Computed values

At the HSE06 level, SrHI₃O₉ in P2₁/c, no. 14 shows a cell volume V of 866.3 Å³, a number of atoms in the cell of 56 and a volume per atom of 15.47 Å³. At the optB86b-vdW level, SbTeSe in P1̄, no. 2 shows a cell volume V (6 atoms) of 179.5 Å³. According to PBE+D3, CsRbCl₂ in R3̄m, no. 166 has a cell volume V (hexagonal axes) of 503.1 Å³, a number of formula units Z of 3 and a volume per atom of 41.92 Å³. At the r2SCAN level, Sm₂OSeF₂ in P6₃/m, no. 176 shows a cell volume V (36 atoms) of 613.8 Å³. At the MACE-MPA-0+D3(BJ) (machine-learned potential) level, ordered In₀.₂₅Ga₀.₂₅Al₀.₅N in P4̄2m, no. 111 shows a cell volume V of 94.65 Å³ and a number of atoms in the cell of 8. At the r2SCAN level, HgCd₂SSe₂ in P1, no. 1 shows a cell volume V (Z = 1) of 167.2 Å³ and a volume per atom of 27.86 Å³. At the PBEsol level, TiNi₂B₄ in Immm, no. 71 shows a cell volume V (Z = 2) of 113.4 Å³ and a volume per atom of 8.101 Å³. At the MS0 level, NbWRu₆Si₄ in I4/mmm, no. 139 shows a cell volume V (Z = 2) of 316.0 Å³. At the PBEsol level, Zr₂HfCN₂ in I4/mmm, no. 139 shows a cell volume V of 143.5 Å³ and a number of formula units Z of 2. At the HSE06 level, ZrTiGe2Te2 in P4mm shows a cell volume V of 121.5 Å³, a number of atoms in the cell of 6 and a volume per atom of 20.24 Å³. According to LDA, PtGe₂O₄ in P2₁/c, no. 14 has a cell volume V of 162.4 Å³, a number of formula units Z of 2 and a volume per atom of 11.60 Å³. According to WC, Ag₂PbSnCl₆ in R3, no. 146 has a cell volume V (hexagonal axes, Z = 3) of 809.8 Å³.